First-principles data

* trigonal Zr3TaRe6Zn2 [P3m1, #156]: r²SCAN bulk modulus B_0 236 GPa
* tetragonal YTiSb [P4/nmm, #129]: r²SCAN average QTAIM atomic volume of Y 17.9 Å³, average QTAIM atomic volume of Ti 15.7 Å³, average QTAIM atomic volume of Sb 36.7 Å³
* orthorhombic Y5Co2Al2 [Pbam, #55]: r²SCAN Y 4d orbital occupancy per atom 2.1, E_F-referenced center of mass of the occupied Y 4d partial DOS -1.51 eV, Co 3d orbital occupancy per atom 7.9, E_F-referenced center of mass of the occupied Co 3d partial DOS -1.73 eV, Al 3p orbital occupancy per atom 2.5, E_F-referenced center of mass of the occupied Al 3p partial DOS -1.75 eV
* Zn4TeSe2S [I-42m]: r2SCAN+SOC undoped electrical conductivity over relaxation time along the a axis at 900 K 7.2e-05 ×10¹⁸ per Ω m s, intrinsic c-axis conductivity normalised by the relaxation time τ at 900 K 7.4e-05 ×10¹⁸ per Ω m s
* orthorhombic Cs2ScGaS4 [Fddd, #70]: r2SCAN+rVV10 d_NN(Ga–S) 2.30 angstrom, d_NN(Sc–S) 2.42 angstrom, d_NN(Cs–S) 3.62 angstrom
* orthorhombic La3FeO7 [Cmcm, #63]: HSE largest absolute integrated magnetization in any Fe atomic sphere 2.86 μB, largest absolute integrated magnetization in any O atomic sphere 0.18 μB
* CaNiPdSi2 [I-4m2]: r²SCAN C11 183 GPa, C12 64.1 GPa, C13 88.5 GPa, C33 187 GPa, C44 64.6 GPa, C66 39.9 GPa
* rhombohedral SrUCl6 [R-3, #148]: HSE largest absolute integrated magnetization in any U atomic sphere 1.88 μB
* hexagonal SnNb3S6 [P63/mcm, #193]: r²SCAN (remark: metallic, and in good metals electrons carry most of the heat) B/G 1.46, longitudinal acoustic velocity 5.18 km/s, transverse wave speed c_T 3.10 km/s, v_m 3.43 km/s, Debye temperature θ_D 369 K, minimal lattice thermal conductivity (k_min) 0.82 W/(m·K)
* rhombohedral In3CrS6 [R3, #146]: r²SCAN mean-field transition temperature T_MF 16 K, Weiss temperature -4.8 K
* monoclinic Pd2Te2Se [P21/m, #11]: r²SCAN unscreened free-carrier plasma energy ħω_p 4.00 eV, lowest unscreened intraband plasma energy over electric-field directions 3.55 eV, lowest-energy plasmon 17.55 eV, plasmonic quality factor −ε_1/ε_2 at 633 nm 0.55, solar absorptance α_s (opaque) 33 %, visible light transmittance of a 10 nm film 27 %
* triclinic KI4Br [P-1, #2]: r2SCAN+rVV10 atomisation energy per atom 1.96 eV/atom, ρ 4.10 g/cm³, heat of formation with spin-orbit effects included -0.582 eV/atom
* Mg2Cu3Al [R-3m], pair: Al Cu: PET-MAD, in a cluster expansion on structures that the potential relaxed and DFT didn't E_ord (MLIP-CE) 35 meV/atom
* monoclinic Li4YOsO6 [C2, #5]: r2SCAN shifted to the HSE06 gap refractive index at 589 nm normal to the ab plane 2.05, n_a(589 nm) 2.09, n (E ∥ b, λ = 589 nm) 2.12
* KScO2 [R-3m], Zr on Sc's site: DD-RSH-CAM (remark: further charges may be stable) ε(+/0) − E_v 6.27 eV, donor ionization energy (+/0) 0.87 eV
* orthorhombic Zn7CrSn4N12 [Pmn21, #31]: MS2 net magnetic moment μ 0.00 Bohr magnetons per atom